Simulation summary

crystal; symmetry; functional; remark; enthalpy of mixing ΔH_mix from the C2/c end members Al2Ge2O7 and Ga2Ge2O7 [meV atom⁻¹]
AlGaGe2O7; Cc; HSE06; doubtful: it includes the strain energy of another functional's geometry; 0.922